Simulation summary

Hf3Pt2CoAl3 [P-62m] / SevenNet-l3i5 (machine-learned potential) / cell volume V (Z = 1) 154.0 Å³ / volume per atom 17.11 Å³
Ca2YAgHg2O6 [P21/m] / r2SCAN+rVV10 / volume of the unit cell 389.5 Å³ / number of formula units Z 2
LaCo2Ga2 [P4/nmm] / r2SCAN / volume of the unit cell 179.0 Å³ / number of formula units Z 2
Heusler TiRu2Al / HSEsol+SOC / cell volume V (16 atoms) 215.0 Å³
TmRh3B2 [P6/mmm] / r2SCAN / unit cell volume (6 atoms) 77.34 Å³
BiGeTe3 [R-3] / optB86b-vdW / volume of the unit cell (hexagonal axes) 1005 Å³ / number of atoms in the cell 30
Mg2HgZnTe4 [R3m] / PET-MAD-S 1.6 (machine-learned potential) / volume of the conventional unit cell (hexagonal axes) 787.8 Å³ / number of formula units Z 3
Zr2WGe2 [P4/mbm] / HSE06 / unit cell volume (Z = 2) 176.0 Å³
MnPtAs [F-43m] / MACE-MPA-0 (machine-learned potential) / cell volume V (12 atoms) 217.3 Å³
Sc3NiGe3 [C2/m] / r2SCAN / cell volume V 491.7 Å³ / number of formula units Z 4
GaAl4P4As [Imm2] / r2SCAN / cell volume V 418.0 Å³ / number of formula units Z 2
In6Bi3Pt [Cm] / PBEsol / unit cell volume (20 atoms) 559.8 Å³ / volume per atom 27.99 Å³
Li2PoO3 [Cmme] / r2SCAN+rVV10 / unit cell volume (24 atoms) 351.4 Å³ / volume per atom 14.64 Å³
Pt2Al3 [P-3m1] / PET-OMat-S (machine-learned potential) / unit cell volume 81.41 Å³ / number of formula units Z 1
TaNbB2 [P-6m2] / PET-MAD-S 1.6 (machine-learned potential) / cell volume V 58.72 Å³ / number of formula units Z 1 / volume per atom 14.68 Å³
Mn2Ru3Ga [Cmmm] / r2SCAN / conventional cell volume (12 atoms) 160.6 Å³ / volume per atom 13.38 Å³
Ni2InSn3 [P-4m2] / PET-OMat-S (machine-learned potential) / volume of the unit cell 122.4 Å³ / number of atoms in the cell 6 / volume per atom 20.41 Å³
Ag2In3Al3 [R32] / r2SCAN / cell volume (hexagonal axes) 484.3 Å³ / number of atoms in the cell 24
Y3CrAl3Ge2 [P-62m] / r2SCAN / unit cell volume 180.2 Å³ / number of formula units Z 1 / volume per atom 20.02 Å³
LuGeF7 [P63/m] / r2SCAN / cell volume V (Z = 6) 714.4 Å³
ScZn3AlO6 [R3m] / PBEsol / unit cell volume (hexagonal axes) 367.9 Å³ / number of formula units Z 3 / volume per atom 11.15 Å³
CuZnGaSe3 [Cm] / PBEsol / unit cell volume 261.5 Å³ / number of formula units Z 2
Ba4AuI2Br [P2/m] / r2SCAN+rVV10 / unit cell volume 323.4 Å³ / number of formula units Z 1 / volume per atom 40.42 Å³
SrMgAg2In2 [P-3m1] / PET-MAD-S 1.6 (machine-learned potential) / conventional cell volume (Z = 1) 147.5 Å³